DFT results

Crystal  Symmetry  Theory  Calculated least direct gap [eV]
monoclinic V2O4F  Cc, No. 9  HSE06  2.85